Simulation summary

When germanium monoselenide (GeSe) in No. 166 is calculated with DFT-LDA, the cell volume V (hexagonal axes) is 267.4 Å³ and the number of atoms in the cell is 12.
We ran PBE+D3(BJ) on BiS₃Sb in No. 160 and found that its cell volume V (hexagonal axes, Z = 3) is 367.8 Å³.
We ran GGA-PBEsol on C₄GeSi₃ in No. 156 and found that its cell volume V is 86.41 Å³, its number of formula units Z is 1 and its volume per atom is 10.80 Å³.
We ran SevenNet-l3i5 (machine-learned potential) on F₆SnSr in No. 148 and found that its cell volume V (hexagonal axes, 24 atoms) is 484.5 Å³.
We ran HSE06+D3 on tungsten diselenide (WSe₂) in No. 160 and found that its cell volume V (hexagonal axes) is 170.8 Å³, its number of atoms in the cell is 9 and its volume per atom is 18.98 Å³.
When AsAu₂Se in No. 166 is calculated with r²SCAN, the cell volume V (hexagonal axes) is 238.0 Å³ and the number of formula units Z is 3.
When Hf4V5 in I4/mmm is calculated with GGA-PBEsol, the cell volume V (Z = 2) is 298.9 Å³.
When Ca8IrBi2 in C2/m is calculated with r²SCAN, the cell volume V (22 atoms) is 706.9 Å³.
When Na2HOI in Pnma is calculated with GGA-PBEsol, the cell volume V (20 atoms) is 479.2 Å³.
When low-temperature orthorhombic sodium cyanide in No. 59 is calculated with GGA-PBEsol, the cell volume V (6 atoms) is 93.85 Å³.
When V₂W in No. 139 is calculated with LDA+SOC, the cell volume V is 80.83 Å³ and the number of atoms in the cell is 6.
When ordered Hg₀.₅Zn₀.₅O in No. 65 is calculated with r²SCAN, the cell volume V is 244.0 Å³ and the number of atoms in the cell is 16.
We ran GGA-PBE on Ruddlesden-Popper strontium orthotitanate and found that its cell volume V is 196.9 Å³ and its number of atoms in the cell is 14.
When TlYGe2N4 in I-4 is calculated with GGA-PBEsol, the cell volume V (Z = 2) is 227.6 Å³.
We ran PET-OMat-S (machine-learned potential) on beta-iron monoboride in No. 62 and found that its cell volume V is 63.75 Å³ and its number of atoms in the cell is 8.
We ran GGA-PBE on CsRh2Se2 in I4/mmm and found that its cell volume V is 247.3 Å³ and its number of formula units Z is 2.